Computed values

Calculations on 193Ir Mössbauer spectroscopy of Al2ZnIrBa in #123 with DFT (r2SCAN) yield an Ir isomer shift δ (vs. Ir metal) of 0.67 mm/s.
Calculations on 193Ir Mössbauer spectroscopy of IrNiMoV in #47 with DFT (r2SCAN) yield an Ir isomer shift δ (vs. Ir metal) of 1.64 mm/s.